According to r²SCAN, Sc$_{3}$Al$_{3}$C (Fd$\bar{3}$m, cubic) has a unscreened plasma energy of free electrons of 2.45 eV, a lowest plasmon of 14.89 eV, a sunlight absorbed by an opaque piece of 45 %, a daylight through a 10 nm film of 19 % and a mean interband ε2 from 800 to 2500 nm of 32.

According to r²SCAN, YNi$_{3}$Si$_{2}$ (P6$_{3}$/mmc, hexagonal) has a unscreened plasma energy of free electrons of 4.97 eV, a least unscreened plasma energy over polarisations of 2.67 eV, a lowest plasmon of 16.89 eV, a plasmonic quality −ε1/ε2 at 633 nm of 0.22, a sunlight absorbed by an opaque piece of 40 % and a daylight through a 10 nm film of 38 %.

At the r²SCAN level, Sc$_{3}$Mg$_{7}$ (C2/m, monoclinic) shows a unscreened plasma energy of free electrons of 3.28 eV, a least unscreened plasma energy over polarisations of 2.87 eV, a lowest plasmon of 11.58 eV, a plasmonic quality −ε1/ε2 at 633 nm of 0.42, a sunlight absorbed by an opaque piece of 36 % and a daylight through a 10 nm film of 27 %.

At the r²SCAN level, Ca2Pd2Cu (C2/c) shows a unscreened plasma energy of free electrons of 3.98 eV, a least unscreened plasma energy over polarisations of 3.68 eV, a lowest plasmon of 7.86 eV, a plasmonic quality −ε1/ε2 at 633 nm of 0.34, a sunlight absorbed by an opaque piece of 43 % and a daylight through a 10 nm film of 38 %.

At the r²SCAN level, Rh$_{2}$CrGa (P4/mmm, tetragonal) shows a unscreened plasma energy of free electrons of 3.43 eV, a least unscreened plasma energy over polarisations of 3.31 eV, a lowest plasmon of 13.67 eV, a sunlight absorbed by an opaque piece of 43 %, a daylight through a 10 nm film of 22 % and a width of hyperbolic range of 0.00 eV.

According to r²SCAN, YNiB$_{4}$ (I4/mmm, tetragonal) has a unscreened plasma energy of free electrons of 2.75 eV, a lowest plasmon of 19.44 eV, a sunlight absorbed by an opaque piece of 49 %, a daylight through a 10 nm film of 31 %, a width of hyperbolic range of 0.00 eV and a mean interband ε2 from 800 to 2500 nm of 29.

At the r²SCAN level, FePd3Cu2 (P4/mmm) shows a unscreened plasma energy of free electrons of 4.95 eV, a plasmonic quality −ε1/ε2 at 633 nm of 0.50, a sunlight absorbed by an opaque piece of 35 %, a daylight through a 10 nm film of 21 %, a width of hyperbolic range of 0.00 eV and a mean interband ε2 from 800 to 2500 nm of 40.

At the r²SCAN level, Nb$_{4}$SiC$_{3}$ (P6$_{3}$/mmc, hexagonal) shows a unscreened plasma energy of free electrons of 4.18 eV, a least unscreened plasma energy over polarisations of 3.76 eV, a lowest plasmon of 22.50 eV, a sunlight absorbed by an opaque piece of 40 %, a daylight through a 10 nm film of 19 % and a width of hyperbolic range of 0.00 eV.